Calculated properties

crystal  space group  system  theory  remark  result  measured
monoclinic Sr3Mn2VO9  P2/c  -  HSE  -  largest absolute integrated magnetization in any Mn atomic sphere 3.00 μ_B  -
orthorhombic carbon dioxide (CO2)  Pbcn  -  r2SCAN+rVV10  -  c-axis lattice parameter 5.651 Å; volumetric mass density 1.771 g cm⁻³; average nearest-neighbour interatomic distance 1.161 Å; shortest C nearest-neighbor distance 1.161 Å  CO2 (dry ice, Pa-3): density 1560 kg/m³
SrIrP  P213  -  PBEsol+SOC  -  electrical resistivity at 300 K 52.0 μΩ·cm  -
tetragonal Cu2SiO4  I-42d  +0.8% biaxial strain in the (001) plane  PBEsol+DMFT  -  max. long-lived d moment (PM state) 0.956 μ_B; instantaneous d-shell moment (maximum over sites) 0.981 μ_B  -
trigonal TmAcWO6  P312  -  r²SCAN  4f levels left out  energy above hull (E_hull) 65 meV atom⁻¹; volumetric mass density 8.20 g cm⁻³  -
hexagonal In2W3N6  P6322  -  r²SCAN  -  net magnetic moment μ 0.00 μ_B/atom  -
cubic SnGeF6  Fm-3m  -  r2SCAN shifted to the HSE06 gap  -  direct absorption onset at α = 10 μm⁻¹ 5.47 eV; optical absorption coefficient for vertical transitions at a wavelength of 589 nm 0.00 per μm; limiting efficiency of a 0.5-micrometre-thick solar cell based on the direct absorption spectrum 0.0 %  -
monoclinic La2Ni3Si2  C2/m  -  r²SCAN  -  CIELAB lightness L* 78; CIELAB red-green coordinate a* 0.00; color parameter b* 2; CIE 1976 a,b chroma 2  -